Simulation summary

orthorhombic Te₂SeO₇ (Pmn2₁) by r²SCAN+rVV10 → formation energy per atom -0.94 eV per atom
monoclinic SrSiN₂ (P2₁/c) by r2SCAN → closest Si–N contact distance 1.71 Å, closest Sr–N contact distance 2.58 Å
orthorhombic CsRbPdH₄ (Pmmm) by HSE06 → D_calc 3.379 g/cm³, average nearest-neighbor distance 2.064 Å, lattice parameter a 4.247 Å, lattice parameter b 5.944 Å, c 6.401 Å, mean radius of the first coordination shell around the hydrogen site 1.653 Å
monoclinic YMg₁₁Pt (C2/m) by r2SCAN → mean Y Bader volume 22.1 Å3, mean Mg Bader volume 13.6 Å3, mean Pt Bader volume 74.0 Å3